First-principles data

r2SCAN gives ZnCd4S4Se [Imm2, no. 44] a cell volume V of 495.2 Å³ and a number of formula units Z of 2.
PET-MAD-S 1.6 (machine-learned potential) gives GaAl3P4 [P-43m, no. 215] a conventional cell volume (8 atoms) of 163.7 Å³.
PBEsol gives Ba6SSe3Te2 [C2/m, no. 12] a volume of the conventional unit cell (24 atoms) of 885.4 Å³.
SG4 predicts that PbHf2 [Cmcm, no. 63] has a volume of the unit cell of 261.6 Å³ and a number of formula units Z of 4.
r2SCAN gives AlGa4InSb6 [Cm, no. 8] a unit cell volume (Z = 2) of 717.6 Å³.
PBEsol gives VTa2NbSe8 [P-1, no. 2] (remark: not the ground state) a volume of the unit cell (12 atoms) of 248.8 Å³ and a volume per atom of 20.73 Å³.
PW91 predicts that IrSi [Pm-3m] has a cell volume (2 atoms) of 27.27 Å³.
r2SCAN gives HfFe3Ir8 [P-62m] a unit cell volume (Z = 1) of 171.4 Å³.
r2SCAN+rVV10 predicts that BaCaF6 [P2/m] has a volume of the unit cell (8 atoms) of 111.0 Å³.
MACE-MPA-0 (machine-learned potential) gives GaPdMg [I4mm, no. 107] a unit cell volume (Z = 2) of 97.98 Å³.
LDA gives BaSrTi2O6 [P4/mmm] a cell volume V of 119.0 Å³ and a number of atoms in the cell of 10.
HSE06+D3 gives Cs2NbSeBr5 [I4mm] a volume of the unit cell of 588.1 Å³ and a number of formula units Z of 2.
PBEsol predicts that Al5Ni2Hf [I4/mmm, no. 139] has a unit cell volume (16 atoms) of 227.8 Å³.
HSE06 predicts that Dy2CaS4 [I-42d, no. 122] has a cell volume V (Z = 4) of 582.7 Å³ and a volume per atom of 20.81 Å³.
SevenNet-0+D3(BJ) (machine-learned potential) gives GeSnO4 [P21/c, no. 14] a unit cell volume of 130.8 Å³ and a number of formula units Z of 2.
r2SCAN+rVV10 predicts that Hf2Pb2Ge11O30 [P-31m, no. 162] has a cell volume of 458.1 Å³ and a number of formula units Z of 1.
r2SCAN+rVV10 predicts that SbAsI4Br2 [P1, no. 1] has a conventional cell volume of 303.8 Å³, a number of atoms in the cell of 8 and a volume per atom of 37.97 Å³.
r2SCAN gives Sn4S2SeTe [Pmmm, no. 47] a unit cell volume of 218.4 Å³ and a number of atoms in the cell of 8.
r2SCAN predicts that Y4GeN3 [P63/mmc, no. 194] has a unit cell volume of 270.2 Å³ and a number of atoms in the cell of 16.
r2SCAN+SOC gives LiSrRhF6 [P312] a cell volume (Z = 1) of 124.5 Å³.
r2SCAN gives Ga2PdCaSi [Imm2, no. 44] a unit cell volume of 182.1 Å³ and a number of atoms in the cell of 10.
r2SCAN predicts that rock-salt RbI [Fm-3m] has a unit cell volume (Z = 4) of 405.9 Å³.
PBEsol predicts that AlScZnSe2Te2 [C2, no. 5] has a unit cell volume (Z = 2) of 399.2 Å³ and a volume per atom of 28.52 Å³.
SevenNet-0+D3(BJ) (machine-learned potential) gives Hg2Cd2SeTeS2 [Cm, no. 8] a unit-cell volume (16 atoms) of 456.8 Å³ and a volume per atom of 28.55 Å³.